Simulation summary

Crystal	Space group	System	Theory	Remark	Result
C4H9PO4Se	Pc	at 4 GPa	HSE06+D3	-	D_calc 2.274 g/cm³; ⟨d_NN⟩ 1.247 angstrom; minimum distance from Se to its nearest neighbors 1.904 angstrom; largest Se–ligand distance in the first coordination shell 1.928 angstrom; volume change -21.43 %
Li6InSn	P-6m2	-	MACE-MPA-0 (machine-learned potential)	without LO-TO splitting	highest optical phonon frequency at Γ 325 cm-1
GeS2	I-42d	ε_biax = +2% in the (100) plane, all other strains zero	r2SCAN	-	electron band mass 0.82 m₀
LaRuPd2Al4	R-3m	-	r2SCAN	-	ΔH_f -0.79 eV per atom
K2LiAlH6	R-3m	-	r2SCAN	-	electron DOS mass m_de 0.46 m₀; effective DOS N_c (T = 300 K) 7.8e+18 cm^-3; energy separation between the two lowest conduction bands 0.96 eV; hole eff. mass 0.81 m₀; valence-band density-of-states effective mass 1.9 m₀; effective density of states at the valence band edge at 300 K 6.6e+19 cm^-3
Na3ScU2N6	C2/m	-	r2SCAN	-	volume per atom 14.0 Å3/atom
(001)-oriented YAuAl3 surface	I4mm	Au-terminated, with 2 Al beneath	r2SCAN	-	WF 4.40 eV
Cs2LiScCl6	R-3m	Ba replacing Cs (Ba_{Cs}), crystallographic site 6c, frac. coords. [0, 0, 0.13]	r²SCAN+rVV10 with HSE06 band edges	further charges may be stable	ZPL energy for hole capture by the 0 charge state 4.24 eV; reorganisation energy λ for hole capture by a centre of charge 0 0.82 eV; average phonon energy for hole capture in charge state 0 35 meV; lower limit on the Huang–Rhys factor for hole capture by a center of charge 0 23.6; crossing-point barrier for nonradiative multiphonon hole capture by the center in charge state 0 3.54 eV; PL peak position for radiative hole capture by the 0 charge state 3.41 eV
Pd2Sb	Cmc21	electrons	r²SCAN + SOC	The undoped crystal's own electrons and holes change the coefficient by 10 μV/K or more up to 10²¹ per cm³ at 300 K, up to 10²¹ at 600 K and up to 10²¹ at 900 K, and the second set's often at heavier doping and lower temperature too. Those values, of which some even have their sign reversed, hang on the overlap, and on giving electrons and holes the same relaxation time. HSE06 gives these bands no gap	thermopower S with 1e+18 carriers/cm³ at 300 K -2 μV K⁻¹; thermopower S with 1e+19 carriers/cm³ at 300 K -2 μV K⁻¹; thermopower S with 1e+20 carriers/cm³ at 300 K -2 μV K⁻¹; thermopower S with 1e+21 carriers/cm³ at 300 K 0 μV K⁻¹
Ba3Ca2Bi4	C2/m	-	r²SCAN+rVV10	-	calculated bandgap energy 0.00 eV
FeSi-type RuSi	P2_13	-	r2SCAN	-	maximum thickness-shear electromechanical coupling coefficient k² 2.4 %; maximum effective transverse piezoelectric stress constant of a clamped thin film 1.27 C m⁻²; maximum piezoelectric energy-harvesting figure of merit (FOM) 3.6 GPa
Rh3Bi4	C2/m	-	r2SCAN	-	K_0 72 GPa
La3BiThO4Te	P4mm	-	HSE06	-	calculated bandgap energy 0.33 eV
Y2TiPd9	P4/mmm	-	r2SCAN	-	CIE L* 77; colour parameter a* 5; b* (CIELAB color) -2; metric chroma C*_ab 5
4H-SiC–amorphous Ho0.7Hf0.3O1.65 interface	-	-	r2SCAN	a learned potential made the glass	volumetric mass density of the gate dielectric 8.696 g/cm³; insulator ε_∞ 3.855
MgNiPdZn	F-43m	-	r2SCAN	-	unscreened intraband plasma energy 6.52 eV; position of the lowest plasmon resonance 12.84 eV; localized surface plasmon resonance quality factor −ε_1/ε_2 at 633 nm 0.35; α_s (opaque sample) 33 %; fraction of daylight transmitted by a 10-nm-thick film 29 %; average imaginary part of the interband relative permittivity (800–2500 nm) 19
Fe8Ga	I4/mmm	(110) surface, 6.0 Å film	BEEF-vdW	-	net magnetization 2.31 μB per atom
NaYRuH6	F-43m	Pr on Na's site	HSE06	4f levels left out	double donor level (2+/+) above E_v 3.41 eV; double donor level (2+/+) below E_c 0.53 eV
NdSmCl3	C2/m	-	r²SCAN+rVV10	-	volume per atom 27.8 Å3/atom
Ge	P4_32_12	shear strain of +2.25% between the [110] and [001] directions	PBEsol	-	E(ε) − E(0) 1.590 meV per atom; shearing stress (τ) 1.108 GPa
C11H9F3RuS	P-1	-	r²SCAN+rVV10 shifted to the HSE06 gap	-	refractive index at 589 nm for light polarized at 29° to a 1.71; refractive index at 589 nm at 31° to the c axis 1.77; n (λ = 589 nm, E at 14° to b) 1.97
tetragonal perovskite CsSrCl3	-	electrons in the conduction band	r²SCAN + SOC	-	thermopower S with 1e+18 carriers/cm³ at 300 K -382 μV K⁻¹; thermopower S with 1e+19 carriers/cm³ at 300 K -193 μV K⁻¹; thermopower S with 1e+20 carriers/cm³ at 300 K -59 μV K⁻¹
HfZrO4	Pc	Ga-Si pair (Ga_{Hf}–Si_{Hf}), ordered arrangement of the alloy atoms	r2SCAN	the host may rearrange around Ga_Hf–Si_Hf(+1)	binding energy (Ga_{Hf} (q = 0) + Si_{Hf} (q = +1) ⇌ (Ga_{Hf}-Si_{Hf}) (q = +1), energy cost of separating the pair) 0.52 eV
WPtNi2Ge2	P4mm	-	r2SCAN	-	ΔH_f -0.08 eV per atom
Mn3Fe2Ge3O12	Ia-3d	-	r²SCAN+U	-	calculated smallest direct gap 2.32 eV
MgHgTe2	Pmn2_1	-	PET-OMat-S (machine-learned potential)	without LO-TO splitting	highest optical phonon frequency at Γ 244 cm-1
BiRhS	P2_13	-	r2SCAN	-	energy separation ΔE to the next valence band 0.27 eV
KGdS2	R-3m	-	r²SCAN+rVV10	-	average Bader volume of K 20.7 Å^3; average Bader volume of Gd 16.8 Å^3; average Bader volume of S 33.3 Å^3
Co3Pt2Cu	C2/m	-	vdW-DF-cx	-	calculated bandgap energy 0.00 eV
Sr1.5Ba0.5Ti6O13	C2/m	random solid solution	r²SCAN+U	-	volume per atom 12.5 Å3/atom
Ir	R-3m	-	rev-vdW-DF2	-	lowest zone-centre optic mode frequency (negative when imaginary) 100.0 cm-1
MnVO3-I	-	-	r²SCAN+U and HSE06	-	frequency of the strongest IR mode 535 cm-1; highest infrared intensity among the vibrational modes 1070 km/mol; infrared intensity sum 5574 km/mol; ω_LO,max 781 cm-1